{"formula": "HoHg3 intermetallic", "sg": "P63/mmc", "xc": "r2SCAN, with independent particles", "k (film, λ = 248 nm)": 2.11, "real part of the film's complex refractive index at 248 nm": 1.25}